First-principles data

[HSE06] Ta4VN5 in P-6m2, no. 187: volume of the conventional unit cell = 102.5 Å³, number of formula units Z = 1
[r2SCAN] ScNi4Zn in F-43m: volume of the conventional unit cell = 298.9 Å³, number of formula units Z = 4
[r2SCAN+rVV10] Mn3Si2Se6 in P-31c, no. 163: volume of the conventional unit cell = 484.4 Å³, number of formula units Z = 2, volume per atom = 22.02 Å³
[HSE06] NaKS in P4/nmm, no. 129: volume of the conventional unit cell = 169.6 Å³, number of formula units Z = 2, volume per atom = 28.26 Å³
[LDA] Sc3In2YN6 in P-3m1, no. 164: volume of the conventional unit cell = 142.5 Å³, number of atoms in the cell = 12
[r2SCAN+rVV10] ZnBe2(BO3)2 in P-1: volume of the conventional unit cell = 91.30 Å³, number of formula units Z = 1, volume per atom = 8.300 Å³
[r2SCAN+rVV10] Bi2In3S7 in Cmc21, no. 36: volume of the conventional unit cell (Z = 4) = 1177 Å³
[r2SCAN] Cs2AgBi in Cmcm, no. 63: volume of the conventional unit cell = 712.3 Å³, number of atoms in the cell = 16
[r2SCAN] ZrTa2Al2C2 in R-3m, no. 166: volume of the conventional unit cell (hexagonal axes, 21 atoms) = 309.3 Å³, volume per atom = 14.73 Å³
[r2SCAN] Ta3S2 in P2/c, no. 13: volume of the conventional unit cell = 370.0 Å³, number of atoms in the cell = 20
[r2SCAN] In5GaAs2Sb4 in Cm, no. 8: volume of the conventional unit cell (Z = 2) = 763.4 Å³
[r2SCAN] Y3Lu3Ru4Ni2 in I4/mmm, no. 139: volume of the conventional unit cell (24 atoms) = 448.4 Å³, volume per atom = 18.69 Å³
[r2SCAN+D3(BJ)-ATM] C2INO in P-1, no. 2: volume of the conventional unit cell (10 atoms) = 214.5 Å³
[PBEsol] SrAuBi in P63/mmc, no. 194: volume of the conventional unit cell = 173.6 Å³, number of atoms in the cell = 6, volume per atom = 28.94 Å³
[r2SCAN+rVV10] Th2IBrCl6 in C2: volume of the conventional unit cell = 628.0 Å³, number of formula units Z = 2
[PBEsol] InGa4Sb5 in R3m: volume of the conventional unit cell (hexagonal axes) = 893.5 Å³, number of formula units Z = 3
[r2SCAN] YPdIn2 in Cmcm, no. 63: volume of the conventional unit cell = 352.2 Å³, number of formula units Z = 4, volume per atom = 22.01 Å³
[r2SCAN+rVV10] Rb3TeSe2 in P-62m, no. 189: volume of the conventional unit cell (12 atoms) = 493.3 Å³
[PBE] Sc2TiSiO7 in Cm, no. 8: volume of the conventional unit cell (22 atoms) = 277.4 Å³, volume per atom = 12.61 Å³
[r2SCAN+rVV10] BeGeSb2 in I-42d, no. 122: volume of the conventional unit cell = 402.4 Å³, number of formula units Z = 4
[MACE-MPA-0 (machine-learned potential)] alpha-Sn in Fd-3m: volume of the conventional unit cell = 286.4 Å³, number of atoms in the cell = 8
[HSE06] Ti6TeSe in Pm-3: volume of the conventional unit cell = 131.2 Å³, number of atoms in the cell = 8
[r2SCAN] Ca2Pt3Sn in R-3m, no. 166: volume of the conventional unit cell (hexagonal axes) = 358.5 Å³, number of atoms in the cell = 18
[HSE06] Zr2PtCo3Ge4 in P-4m2, no. 115: volume of the conventional unit cell = 148.2 Å³, number of formula units Z = 1
[r2SCAN] CsCl-type LiPb: volume of the conventional unit cell (Z = 1) = 44.29 Å³
[r2SCAN+rVV10] Cs3LaSb2Te6 in C2/m: volume of the conventional unit cell = 968.2 Å³, number of atoms in the cell = 24
[rVV10] BiS in C2/m, no. 12: volume of the conventional unit cell = 227.5 Å³, number of atoms in the cell = 8
[LDA] Sn3TeSe8 in R-3m: volume of the conventional unit cell (hexagonal axes) = 918.9 Å³, number of formula units Z = 3
[PBE] CoWO2F4 in C2, no. 5: volume of the conventional unit cell = 501.4 Å³, number of atoms in the cell = 32
[HSEsol] Mo2C in Pbcn: volume of the conventional unit cell = 143.8 Å³, number of atoms in the cell = 12
[r2SCAN] Mn2Cu4GaAl in P4/mmm: volume of the conventional unit cell = 103.4 Å³, number of atoms in the cell = 8
[CHGNet 0.3.0 (machine-learned potential)] edgarbaileyite (Hg6Si2O7): volume of the conventional unit cell = 561.9 Å³, number of atoms in the cell = 30